Simulation summary

| crystal | symmetry | functional | result |
|---|---|---|---|
| Te6BrCl2 | Cm | r2SCAN+rVV10 | cell volume V (36 atoms) 1171 Å³; volume per atom 32.54 Å³ |
| AgSbS3 | C2/m | DFT (PBEsol) | unit cell volume 475.9 Å³; number of atoms in the cell 20 |
| LiCaSb | P-62m | DFT (r2SCAN) | unit cell volume 226.0 Å³; number of atoms in the cell 9 |
| Sr2Y2Se5 | Pnma | r2SCAN+rVV10 | volume of the conventional unit cell (Z = 4) 1021 Å³ |
| K3As2F9 | P321 | r2SCAN+rVV10 | conventional cell volume (Z = 1) 253.4 Å³ |
| LaLu4AgS8 | R3m | PET-OMat-S (machine-learned potential) | cell volume (hexagonal axes, Z = 3) 1076 Å³ |
| YFe3NiB | P6/mmm | DFT (r2SCAN) | unit cell volume 157.2 Å³; number of formula units Z 2 |
| RbBiO2 | C2/c | DFT (r2SCAN) | cell volume 341.8 Å³; number of atoms in the cell 16; volume per atom 21.36 Å³ |
| anatase-type SnO2 | - | SevenNet-0 (machine-learned potential) | unit cell volume 170.9 Å³; number of atoms in the cell 12; volume per atom 14.24 Å³ |
| WSnS4 | I-4 | DFT (PBE) | unit cell volume 399.9 Å³; number of formula units Z 2; volume per atom 33.32 Å³ |
| Ti2MoTe2S4 | R-3m | r2SCAN+rVV10 | unit-cell volume (hexagonal axes) 1153 Å³; number of formula units Z 6; volume per atom 21.36 Å³ |
| Ca6SnO8 | Fm-3m | DFT (PBEsol) | conventional cell volume (Z = 4) 855.9 Å³ |